Computed values

compound	symmetry	method	result
SrZrO3	Imma	DFT-r2SCAN	unit-cell volume 279.3 Å³; number of formula units Z 4
CuPt4	I4/m	DFT-r2SCAN	unit-cell volume (10 atoms) 146.3 Å³